{"formula": "monoclinic Ti₂TaMo₃", "sg": "P2/m", "xc": "MS-PBEl", "remark": "doubtful: it includes the strain energy of another functional's geometry", "ΔEf [eV/atom]": -0.07}
{"formula": "rhombohedral Ba₆Os₂ON₆", "sg": "R3̄", "xc": "r²SCAN", "D_calc [g/cm³]": 6.62}
{"formula": "Hf5Al3C", "sg": "P63/mcm", "xc": "r²SCAN", "atomic volume [Å^3/atom]": 18.0}
{"formula": "CoAl(110)/N-terminated TaN(101̄2) (tungsten carbide type)", "xc": "r2SCAN+rVV10", "work of interfacial separation per unit area [J/m2]": 2.46, "work of adhesion (capped at twice the metal surface energy) [J/m2]": 2.46, "equilibrium contact angle [deg]": 95, "interface spacing [angstrom]": 1.45}